Computed values

compound  symmetry  method  unit-cell volume [Å³]  number of formula units Z
Zr₂SnSiO₈  I-4m2, tetragonal  PBE  298.0  2